{"formula": "PdTiS2", "sg": "C2/m", "xc": "r2SCAN+rVV10", "mass per unit volume [g/cm^3]": 5.48, "formation energy with respect to competing phases [meV/atom]": 40, "cohesive energy [eV per atom]": 5.01, "total DOS at the Fermi energy [per eV per atom]": 0.37}
{"formula": "rhombohedral AgTaO₃ (silver tantalum oxide)", "sg": "R3̄c, No. 167", "xc": "r2SCAN", "mass per unit volume [g/cm^3]": 9.23, "formation energy with respect to competing phases [meV/atom]": -1, "cohesive energy [eV per atom]": 6.10, "experiment": "AgTaO3 (perovskite type): density 9.244 g/cm³ (X-ray cell volume)"}
{"formula": "tetragonal BaCoN (barium cobalt nitride)", "sg": "P4₂/mmc, No. 131", "xc": "r2SCAN", "mass per unit volume [g/cm^3]": 6.15, "cohesive energy [eV per atom]": 4.31, "total DOS at the Fermi energy [per eV per atom]": 0.337}
{"formula": "orthorhombic Cu₂SiO₃", "sg": "P2₁2₁2₁, No. 19", "xc": "r2SCAN", "mass per unit volume [g/cm^3]": 3.68, "formation energy with respect to competing phases [meV/atom]": 149, "cohesive energy [eV per atom]": 5.11}
{"formula": "Ba2Cu3VS6", "sg": "C2/c", "xc": "r2SCAN", "mass per unit volume [g/cm^3]": 4.46, "formation energy with respect to competing phases [meV/atom]": 22, "cohesive energy [eV per atom]": 4.43}
{"formula": "monoclinic MgSr₂TeO₆", "sg": "C2/m, No. 12", "xc": "r2SCAN", "mass per unit volume [g/cm^3]": 5.65, "formation energy with respect to competing phases [meV/atom]": -64, "cohesive energy [eV per atom]": 5.01}
{"formula": "ScTe2", "sg": "C2/m", "xc": "r2SCAN", "mass per unit volume [g/cm^3]": 5.35, "formation energy with respect to competing phases [meV/atom]": 42, "cohesive energy [eV per atom]": 4.01}
{"formula": "monoclinic ScNbSe₄ (scandium niobium selenide)", "sg": "P2, No. 3", "xc": "r2SCAN+rVV10", "mass per unit volume [g/cm^3]": 5.24, "formation energy with respect to competing phases [meV/atom]": 62, "cohesive energy [eV per atom]": 4.91}
{"formula": "monoclinic BeAg₂SiS₄", "sg": "Pc, No. 7", "xc": "r2SCAN+rVV10", "mass per unit volume [g/cm^3]": 4.17, "formation energy with respect to competing phases [meV/atom]": 7, "cohesive energy [eV per atom]": 4.07}
{"formula": "Zn2TiGeN4", "sg": "I-4", "xc": "r2SCAN", "mass per unit volume [g/cm^3]": 5.44, "formation energy with respect to competing phases [meV/atom]": 26}
{"formula": "MgCuAl4", "sg": "C2/m", "xc": "r2SCAN", "mass per unit volume [g/cm^3]": 3.389, "avg. NN distance rNN [angstrom]": 2.737, "lattice constant a [angstrom]": 4.980, "b [angstrom]": 8.396, "length of lattice vector c [angstrom]": 4.876, "conventional-cell β [degrees]": 109.8}
{"formula": "trigonal intermetallic Ag₈CuSn₃", "sg": "P3m1, No. 156", "case": "at 0.5 GPa", "xc": "r2SCAN+D3(BJ)", "mass per unit volume [g/cm^3]": 9.464, "avg. NN distance rNN [angstrom]": 2.837, "distance from copper to the closest atom in its first coordination shell [angstrom]": 2.625, "longest center-to-vertex distance in the Cu coordination polyhedron [angstrom]": 2.631, "change in cell volume [%]": -0.732}
{"formula": "Zr3Si2", "sg": "P63mc", "case": "no spin", "xc": "r2SCAN", "mass per unit volume [g/cm^3]": 5.74, "cohesive energy [eV per atom]": 6.14, "total DOS at the Fermi energy [per eV per atom]": 0.524, "experiment": "Zr3Si2 (D5_a tetragonal, P4/mbm): density 5.86 g/cm³"}
{"formula": "monoclinic intermetallic Rb₄AuInSn₃", "sg": "Cc, No. 9", "xc": "r2SCAN", "mass per unit volume [g/cm^3]": 4.70, "formation energy with respect to competing phases [meV/atom]": -18, "cohesive energy [eV per atom]": 2.43}
{"formula": "Ta3Re2", "sg": "I4/mmm", "xc": "r2SCAN", "mass per unit volume [g/cm^3]": 18.39, "cohesive energy [eV per atom]": 8.25, "total DOS at the Fermi energy [per eV per atom]": 0.238}
{"formula": "tetragonal intermetallic Co₈Ir", "sg": "I4/mmm, No. 139", "xc": "r2SCAN", "mass per unit volume [g/cm^3]": 10.77, "cohesive energy [eV per atom]": 4.98, "total DOS at the Fermi energy [per eV per atom]": 0.71}
{"formula": "amorphous Ga73Si27 oxide", "xc": "r2SCAN+rVV10", "remark": "a learned potential made the glass", "mass density ρm [g/cm^3]": 4.244, "Young's modulus E [GPa]": 92.011, "average number of nearest neighbors per cation": 4.422, "mean bond length [angstrom]": 1.830, "per-atom formation energy [eV per atom]": -2.258}
{"formula": "65.3In₂O₃·34.7ZnO glass", "xc": "r2SCAN+rVV10", "remark": "a learned potential made the glass", "mass density ρm [g/cm^3]": 6.768, "Young's modulus E [GPa]": 117.357, "average number of nearest neighbors per cation": 5.391, "mean bond length [angstrom]": 2.140, "per-atom formation energy [eV per atom]": -1.744}
{"formula": "monoclinic Sr₂MnSn₂O₈ (strontium manganese tin oxide)", "sg": "C2/m, No. 12", "xc": "r2SCAN+U", "mass per unit volume [g/cm^3]": 5.44, "formation energy with respect to competing phases [meV/atom]": 26}
{"formula": "CuInXeBr4", "sg": "C2/c", "xc": "r2SCAN+rVV10", "mass per unit volume [g/cm^3]": 4.55, "formation energy with respect to competing phases [meV/atom]": 41, "cohesive energy [eV per atom]": 2.48}
{"formula": "monoclinic SnGe₂Se₆", "sg": "C2/m, No. 12", "xc": "rVV10", "mass per unit volume [g/cm^3]": 5.494, "avg. NN distance rNN [angstrom]": 2.653, "lattice constant a [angstrom]": 12.11, "b [angstrom]": 3.809, "length of lattice vector c [angstrom]": 10.51, "conventional-cell β [degrees]": 113.1}
{"formula": "monoclinic InAl₂P₃ (indium aluminum phosphide)", "sg": "Cc, No. 9", "xc": "r2SCAN+rVV10", "mass per unit volume [g/cm^3]": 3.30, "formation energy with respect to competing phases [meV/atom]": 3, "cohesive energy [eV per atom]": 4.06}
{"formula": "58Al₂O₃-28B₂O₃-14P₂O₅ glass (mol%)", "xc": "r2SCAN+rVV10", "remark": "a learned potential made the glass", "mass density ρm [g/cm^3]": 2.568, "Young's modulus E [GPa]": 81.255, "average number of nearest neighbors per cation": 3.974, "mean bond length [angstrom]": 1.664, "per-atom formation energy [eV per atom]": -2.888}
{"formula": "tetragonal CoNiB (cobalt nickel boride)", "sg": "P4/mbm, No. 127", "xc": "r2SCAN", "mass per unit volume [g/cm^3]": 8.29, "formation energy with respect to competing phases [meV/atom]": 24, "cohesive energy [eV per atom]": 5.41, "total DOS at the Fermi energy [per eV per atom]": 0.54}